First-principles data

Formula & Symmetry & Theory & Result \\
\hline
Cs2GaSb2 & Pnma & r2SCAN+rVV10 & vibrational entropy (50 K) 67.0 J/(mol K); vibrational entropy (100 K) 132.0 J/(mol K); vibrational entropy (200 K) 210.5 J/(mol K); vibrational entropy (298 K) 258.5 J/(mol K); vibrational entropy (600 K) 344.5 J/(mol K); vibrational entropy (1000 K) 408.0 J/(mol K) \\
HfMoFe & Imma & r2SCAN meta-GGA & energy above hull 129 meV/atom; cohesive energy 5.63 eV/atom; states at Fermi level 0.68 per eV per atom; unenhanced Sommerfeld coefficient 4.83 mJ/(mol K²); density 11.28 g/cm³; formation energy with spin-orbit coupling -0.085 eV/atom \\
YTi$_2$N$_3$ & I4/mmm, #139 & PBEsol+DMFT & electronic heat capacity coefficient γ 6.828 mJ/(mol K²) \\
WCo$_3$ & P-6m2, #187 & PBEsol+DMFT & electronic heat capacity coefficient γ 36.744 mJ/(mol K²) \\